At the r²SCAN level, CaLaIrO6 (P-31c, No. 163) shows a mean Ca Bader volume of 11.7 Å^3, a mean La Bader volume of 19.6 Å^3, a mean Ir Bader volume of 10.1 Å^3 and a mean O Bader volume of 15.0 Å^3.
According to r²SCAN, Y5Si3 on Si(001), with segregated Sr has a specific interfacial energy of 0.19 J m⁻².
According to r2SCAN with HSE06 band edges, a vacancy on the Ga sublattice (VGa) in ordered GaAs0.25P0.75 (P-43m, No. 215) (remark: further charges may be stable) has a zero-phonon line energy E_ZPL for capture of a hole by the defect with charge -3 of 1.07 eV, a reorganisation energy λ for hole capture by a centre of charge -3 of 0.17 eV, an average phonon energy ⟨ħω⟩ for hole trapping at a defect of charge -3 of 23 meV, a lower limit on the Huang–Rhys factor for hole capture by a center of charge -3 of 7.3, a classical energy barrier for hole capture by multiphonon emission at charge -3 of 1.20 eV and an E_em (radiative h⁺ capture, initial charge -3) of 0.90 eV.
At the r2SCAN+rVV10 level, the (111) surface of As4S3 (Pnma) shows a γ_surf of 0.15 J m⁻².
At the r2SCAN+rVV10 level, SnO2(101) covered by AgCoO2(0001) shows a work of separation W_sep of 1.89 J m⁻², a shortest interatomic distance across the interface of 2.17 Å and an interface dipole (ID) of -1.75 eV.
At the HSE level, Bi2(SeO4)(TeO3)2 (C2/c) shows a theoretical VBM–CBM gap of 4.85 eV.
According to r²SCAN, CuMgP2O7 (P-1) has a single-axis rms displacement u_rms (Cu, 298 K) of 0.088 Å, a single-axis rms displacement u_rms (Mg, 298 K) of 0.077 Å, a single-axis rms displacement u_rms (P, 298 K) of 0.064 Å and a single-axis rms displacement u_rms (O, 298 K) of 0.089 Å.
At the r²SCAN level, amorphous SiO2/largely crystalline HfO2 with an oxide layer of 75% Ge and 25% Po (remark: a learned potential made the glass) shows a thickness increment Δt of 2.838 Å and an E_form per cation w.r.t. crystalline oxide of 0.278 eV.
According to r²SCAN, Pd2Pt5Cu (I4/mmm, No. 139) has a volume of 14.7 A^3/atom.
According to PET-OMat-S (machine-learned potential), YHfNi (P4/nmm, No. 129) has a bulk modulus B_0 of 84 GPa.
According to r2SCAN+U, Cs2TiF5 (Pmmm, No. 47) has a theoretical VBM–CBM gap of 2.03 eV.
According to HSE, NaLiPuBr6 (P-31c, No. 163) has a theoretical E_g (direct) of 1.98 eV.
At the PBEsol+DMFT level, Ru2PtGa3 (P4/mmm, No. 123) shows a maximum long-time d-shell magnetic moment in the paramagnetic phase of 0.055 μB, a maximum short-time (τ = 0) d-shell moment of 1.431 μB and a QP mass enhancement of 1.115.
At the r2SCAN+rVV10 with HSE06 band edges level, a bilayer with PtSTe on top of PtS2 (remark: this method failed a lab check: barrier for holes) shows a valence band offset E_v(bottom layer) − E_v(top layer) of -1.65 eV.
At the r²SCAN level, ZnBeSe2 (Cm, No. 8) shows a Fröhlich α (electrons) of 0.442, a binding energy of the electron polaron of 19 meV, an electron polaron effective mass of 0.24 m0, a hole–LO-phonon Fröhlich coupling α_h of 0.788, a hole polaron stabilization energy of 34 meV and a mean polar LO phonon energy of 43 meV.
According to r²SCAN, Y2MgZn4 (C2/m, No. 12) has a modulus of elasticity in shear of 39.1 GPa, an E of 98.6 GPa, a Poisson's ratio of 0.26, a D_calc of 5.53 g/cm^3, a bulk modulus under hydrostatic loading of 68.3 GPa and an A_U of 0.60.